| compound | space group | method | result |
|---|---|---|---|
| GaAl2P2As | I-4m2 | PET-OMat-S+D3(BJ) (machine-learned potential) | conventional cell volume 252.4 Å³; number of atoms in the cell 12; volume per atom 21.04 Å³ |
| La4TeSe3At4 | Cm | PET-MAD-S 1.6+D3(BJ) (machine-learned potential) | cell volume V 950.8 Å³; number of formula units Z 2 |
| Ti2Mo2C3N | R-3m | vdW-DF2 | volume of the unit cell (hexagonal axes, Z = 3) 257.9 Å³ |
| BiCu3S3 | R-3 | DFT-PBE | volume of the conventional unit cell (hexagonal axes, Z = 6) 804.6 Å³; volume per atom 19.16 Å³ |
| rubidium gold plutonium telluride (RbAuPuTe3) | Cmcm | r2SCAN+rVV10 | cell volume V 794.9 Å³; number of atoms in the cell 24 |
| Pb | Fm-3m | DFT-PBE | volume of the conventional unit cell (4 atoms) 127.1 Å³ |
| Hf-Mn-Rh compound Hf3Mn2Rh | P4/mmm | DFT (r2SCAN) | unit cell volume (Z = 1) 96.54 Å³ |
| zirconium tungsten tin sulfide (ZrWSn2S8) | C2/m | hybrid DFT (HSE06) | volume of the unit cell (24 atoms) 564.6 Å³ |
| titanium zinc germanide (Ti2ZnGe3) | Amm2 | PET-OMat-S (machine-learned potential) | unit cell volume 192.5 Å³; number of atoms in the cell 12; volume per atom 16.04 Å³ |
| Y-Co-Al compound Y4CoAl | F-43m | DFT (r2SCAN) | unit cell volume 2390 Å³; number of formula units Z 16 |
| PbSiSb2 | P3m1 | DFT-PBEsol | volume of the conventional unit cell (Z = 1) 128.3 Å³ |
| Mg3RhCu2 | P-3m1 | PET-OMAD-S (machine-learned potential) | volume of the unit cell (6 atoms) 89.31 Å³; volume per atom 14.89 Å³ |
| In2Ga5As5Sb2 | R3m | DFT-PBEsol | cell volume V (hexagonal axes) 1089 Å³; number of formula units Z 3 |
| Al7P2As3Sb2 | Cm | DFT (r2SCAN) | conventional cell volume (Z = 2) 668.4 Å³ |
| scandium indium yttrium nitride (Sc3In2YN6) | P2/m | DFT-PBEsol | volume of the unit cell 146.8 Å³; number of formula units Z 1 |
| Li-La-Au compound LiLaAu2 | Fm-3m | DFT-PBE | unit-cell volume 369.1 Å³; number of atoms in the cell 16 |